* Zr3GaN in Cmcm: r2SCAN with the coupling to phonons Sommerfeld coefficient γ in r2SCAN, with any correction for spin-orbit coupling 8.53 mJ/(mol K²)
* Ta3Te2 in I4/mmm: Eliashberg theory (on r2SCAN's linear response, with PBEsol's spin-orbit correction) Sommerfeld coefficient γ in r2SCAN, with any correction for spin-orbit coupling 9.43 mJ/(mol K²), superconducting temperature by anisotropic Eliashberg theory in r2SCAN, with any correction for spin-orbit coupling 1.8 K, electron-phonon coupling λ in r2SCAN, with any correction for spin-orbit coupling 0.55, superconducting temperature by isotropic Eliashberg theory in r2SCAN, with any correction for spin-orbit coupling 1.4 K, London penetration depth without defects in r2SCAN, with any correction for spin-orbit coupling 63 nm, coherence length without defects in r2SCAN, with any correction for spin-orbit coupling 318 nm
* YTc3Si2 in Cmcm, spin-orbit: if heavy: r2SCAN with the coupling to phonons Sommerfeld coefficient γ in r2SCAN, with any correction for spin-orbit coupling 13.28 mJ/(mol K²)
* BaNi2P3 in Cmcm: r2SCAN with the coupling to phonons Sommerfeld coefficient γ in r2SCAN, with any correction for spin-orbit coupling 5.81 mJ/(mol K²)
* Cu5S4 in I-42m: r2SCAN with the coupling to phonons Sommerfeld coefficient γ in r2SCAN, with any correction for spin-orbit coupling 17.35 mJ/(mol K²)
* C14 Laves phase ScTc2 in P6_3/mmc, spin-orbit: if heavy: r2SCAN with the coupling to phonons Sommerfeld coefficient γ in r2SCAN, with any correction for spin-orbit coupling 20.54 mJ/(mol K²)
* ZrNb2C3 in Immm: r2SCAN with the coupling to phonons Sommerfeld coefficient γ in r2SCAN, with any correction for spin-orbit coupling 7.46 mJ/(mol K²)